Calculated properties

Crystal; Space group; Method; Remark; Result
trigonal Al1 F6 K1 Rb2; P3̄m1; HSE06; -; volume of the conventional unit cell (Z = 1) 213.2 Å³
orthorhombic Co1 Ni1 Pt1 Si3; Pmm2; PET-OMat-S (machine-learned potential); doubtful: it relaxed to a cell whose proportions differ from the given one's by over 8%; "volume of the conventional unit cell 82.80 Å³; number of atoms in the cell 6"
orthorhombic Ag1 La1 O3; Pnma; r2SCAN; -; volume of the conventional unit cell (Z = 4) 285.0 Å³
orthorhombic Au2 Cs1 Ge2; Cmcm; PBE; -; "volume of the conventional unit cell 594.4 Å³; number of formula units Z 4"